Simulation summary

Q: What does PET-MAD-S 1.6 (machine-learned potential) give for Hf3GaC2 in P6_3/mmc?
A: The Voigt–Reuss–Hill shear modulus is 123.3 GPa, the Hill-averaged Young's modulus is 294.9 GPa, the elastic stiffness constant C11 is 328.1 GPa, the elastic stiffness constant C12 is 85.59 GPa, the elastic stiffness constant C13 is 78.15 GPa and the elastic stiffness constant C33 is 314.8 GPa.

Q: What does r²SCAN give for BaEr2S4 in Pnma?
A: The stiffness matrix element C11 is 106 GPa, the stiffness matrix element C12 is 36.5 GPa, the stiffness matrix element C13 is 42.3 GPa, the stiffness matrix element C22 is 127 GPa, the stiffness matrix element C23 is 49.1 GPa and the stiffness matrix element C33 is 119 GPa.

Q: What does the study of adsorption in HSE06+D4 (starting from r²SCAN's structures) give for the (010) surface of Cu2ZnSiS4 in Pc?
A: The oxygen adsorption energy E_ads at the HSE06-D4 level is 1.89 eV, the sulfur adsorption energy E_ads at the HSE06-D4 level is 0.83 eV and the oxygen adsorption energy minus sulfur adsorption energy using HSE06 with the D4 dispersion correction is 1.062 eV.

Task: estimate the r²SCAN+U result for barium cobalt orthosilicate in P6_3.
Answer: first-neighbor distance r(Si–O) 1.63 Å, first-neighbor distance r(Co–O) 1.96 Å and first-neighbor distance r(Ba–O) 2.70 Å

Q: What does r²SCAN+rVV10 give for C4H6O4Zn in P2_1/c?
A: The stiffness matrix element C44 is 2.4 GPa, the stiffness matrix element C55 is 6.8 GPa, the stiffness matrix element C66 is 10.1 GPa, the stiffness matrix element C15 is -4.9 GPa, the stiffness matrix element C25 is -0.9 GPa and the stiffness matrix element C35 is -2.7 GPa.

Q: What does r²SCAN give for La2Pt15Au2 in R-3m?
A: The per-atom electron population of the occupied La(5d) states is 2.0, the La 5d-band center vs. EF (occupied states) is -3.36 eV, the per-atom electron population of the occupied La(4f) states is 0.2, the La 4f-band center vs. EF (occupied states) is -2.19 eV, the per-atom electron population of the occupied Pt(5d) states is 8.9 and the Pt 5d-band center vs. EF (occupied states) is -3.26 eV.

Task: estimate the r²SCAN+rVV10 result for Sr3GeSe4 in Pmn2_1.
Answer: per-atom electron population of the occupied Ge(4s) states 1.9, centroid of the occupied Ge 4s PDOS (E_VBM = 0) -6.30 eV, per-atom electron population of the occupied Ge(4p) states 2.0, per-atom electron population of the occupied Se(4p) states 5.2 and centroid of the occupied Se 4p PDOS (E_VBM = 0) -1.74 eV

Q: What does r²SCAN give for La3Mg2Co in Cmmm?
A: The CIELAB lightness L* is 82, the CIELAB a* (+ red, − green) is 2, the color parameter b* is 0.00 and the chroma C* is 2.

Q: What does r²SCAN give for Sr2PtSn3 in Cm?
A: The C_abs/V of a small sphere in water (400–700 nm) is 14 μm²/μm³ and the C_abs/V of a small sphere in water (700–1350 nm) is 5.2 μm²/μm³.

Task: estimate the r²SCAN result for Be3SiP2Se2 in P-4m2.
Answer: B0 90 GPa

Q: What does r²SCAN give for LiFe2Ni3Sb3 in Imm2?
A: The ρ is 7.36 g/cm^3, the formation energy ΔEcp relative to the most competing phases is 37 meV atom⁻¹, the E_coh per atom is 3.85 eV atom⁻¹ and the electronic DOS g(EF) is 0.19 per eV per atom.

Task: estimate the r²SCAN result for Zn on Sn's site next to Zn on Sn's site in rutile SnO2 in P42/mnm (remark: the host may rearrange around Zn_Sn–Zn_Sn(-2)).
Answer: (−3/−2) level relative to the valence band maximum 1.11 eV

Task: estimate the r²SCAN+U result for Li3CrV4O8 in C2/m.
Answer: net magnetization 0.24 T

Task: estimate the r²SCAN+rVV10 result for Pnma PtSi(011) on P3121 BaZnO2(0001), fit 2 (remark: this method failed a lab check: work of separation).
Answer: work of separation 2.14 J m-2

Task: estimate the B3LYP+SOC result for CoSb2-type iridium pernitride (uniaxially strained by +0.75% along [100]).
Answer: lowest Γ-point phonon frequency excluding acoustic modes (imaginary reported as negative) 173.5 1/cm

Q: What does r²SCAN give for a (11-20)-oriented Sc5OsZn4 surface in R-3m?
A: The work function φ is 3.82 eV.

Q: What does r²SCAN give for Sr2P6O17 in P2_1 (remark: signs depend on the cell's orientation)?
A: The d34 coefficient is 0.7 pC/N and the d36 coefficient is -2.9 pC/N.

Q: What does r²SCAN+U give for NiAsO3 in P1?
A: The mean atomic volume is 12.0 Å³ per atom.

Q: What does revTPSS give for a sheet of Sn2TeS6 in P-31m (1 layer)?
A: The conduction band minimum below the vacuum level is 4.88 eV.

Task: estimate the r²SCAN with HSE06 band edges result for a Zn antisite on the Mg site (Zn_Mg) in MgZn3O4 in Pmn2_1 (under the most favorable growth conditions for the defect).
Answer: energy of defect formation with the Fermi level at the gap centre -0.10 eV

Task: estimate the r²SCAN+rVV10 result for C6H9FO4 in P2_12_12_1.
Answer: CBM effective mass 11.00 mₑ

Task: estimate the r²SCAN result for a (001)-oriented nickel monophosphide surface in Cmc2_1 (terminated by 2 P over 2 Ni).
Answer: work function φ 5.34 eV

Task: estimate the HSE result for RhAg7 in Fm-3m.
Answer: computed band gap Eg 0.00 eV

Q: What does r²SCAN give for Ba5B4O10F2 in C2/c (at T = 300 K)?
A: The median vg of heat-carrying phonons is 2.0 km s⁻¹.